According to r²SCAN+rVV10 shifted to the HSE06 gap, C10H8ClNO in #2 has an index of refraction at 18° to the b-axis for a wavelength of 589 nm of 1.58, a refractive index at 589 nm for light polarized at 21° to a of 1.98 and a principal refractive index at 589 nm (axis inclined 32° to c) of 2.30.

According to r2SCAN, CuAgHgSiSe2Te2 in #39 (remark: doubtful: two programs disagree under PBEsol) has a real part of the complex refractive index at 589 nm of 3.193 and an extinction coefficient k at 589 nm of 1.329.

According to r²SCAN+rVV10 shifted to the HSE06 gap, Ga2PaCl8 in #12 has a refractive index nb at 589 nm of 1.75, a principal refractive index at 589 nm (axis inclined 21° to c) of 1.85 and a refractive index at 589 nm for light polarized at 14° to a of 1.87.

According to r²SCAN+U shifted to the HSE06 gap, Sr2CrZrO6 in #87 has a no(589 nm) of 2.35 and a refractive index along the c axis at 589 nm of 2.12.

At the r²SCAN+rVV10 shifted to the HSE06 gap level, Rb3Y3TiS8 in R-3m shows a no(589 nm) of 2.60 and a refractive index along the c axis at 589 nm of 2.30.

According to r²SCAN+U shifted to the HSE06 gap, Sr2VO(PO4)2 in #9 has a principal refractive index at 589 nm (axis inclined 20° to c) of 1.79, a refractive index nb at 589 nm of 1.80 and a refractive index at 589 nm for light polarized at 51° to a of 1.92.

According to r²SCAN shifted to the HSE06 gap, PdAs2O6 in Pmna has a refractive index at 589 nm for light polarized along a of 1.92, a refractive index nb at 589 nm of 1.89 and a refractive index along the c axis at 589 nm of 1.80.

According to r²SCAN+rVV10 shifted to the HSE06 gap, Mn(SCN)2·4H2O in #14 has a principal refractive index at 589 nm (axis inclined 5° to c) of 1.53, a n(589 nm) nearly ⊥ bc of 1.70 and a refractive index nb at 589 nm of 1.82.